crystal & symmetry & case & method & remark & result & experiment \\
\hline
HfReSi & P-62m & - & r²SCAN+rVV10 & - & density 13.99 g/cm³; energy above competing phases -229 meV/atom; cohesive energy 7.35 eV/atom; states at Fermi level 0.22 per eV per atom & - \\
CdCSe$_3$ & R-3c & - & r²SCAN & doubtful: it includes the strain energy of another functional's geometry & formation energy 0.15 eV/atom & - \\
CrPSe$_4$ & C2/m & free-standing 2D crystal, 1 layer & HSE & - & calculated band gap 1.16 eV & - \\
MoSe$_2$ (molybdenum diselenide) & - & free-standing 2D crystal, two layers, turned 180°, Se over a hollow & DFT-LDA & - & binding energy of the two layers 0.191 J/m² & - \\
Mg(OH)2 & Fdd2 & - & r²SCAN+rVV10 & - & density 2.66 g/cm³; energy above competing phases 41 meV/atom; cohesive energy 4.30 eV/atom & Mg(OH)2 (P-3m1): cohesive energy = 2005.9 kJ/mol, or 4.1579 eV per atom (298 K); Mg(OH)2 (brucite, P-3m1): density = 2360 kg/m³ (288 K) \\
InAlP2 & P3m1 & -1.6% biaxial strain in the (0001) plane & MACE-MPA-0 (machine-learned potential) & - & volume 23.0 Å³/atom & - \\
10^19 cm⁻³ Nb-doped MoS$_2$ from growth at 475 °C and anion share 0.1 & - & - & VASP (PBEsol with hybrid band edges) & in holes, at the solubility limit & log10 of the doping limit per cm³ 17.67 & - \\
CaAl2Sn2 & P-3m1 & - & r²SCAN & - & formation energy -0.28 eV/atom & - \\
niningerite (magnesium sulfide) & - & - & DFT-LDA & - & calculated band gap 2.59 eV & - \\
AgIn$_2$S$_3$Cl & R-3m & - & r²SCAN+rVV10 & - & magnetic moment 0.00 μB/atom & - \\
InAl$_2$N$_3$ & I-4m2 & - & PET-OMAD-S (machine-learned potential) & - & shear modulus (Hill average) 83.20 GPa; Young's modulus (Hill average) 215.0 GPa; elastic constant C11 312.6 GPa; elastic constant C12 65.88 GPa; elastic constant C13 142.7 GPa; elastic constant C33 225.5 GPa & - \\
YSI & Pmmn & - & r²SCAN+D3 & - & magnetic moment 0.00 μB/atom & - \\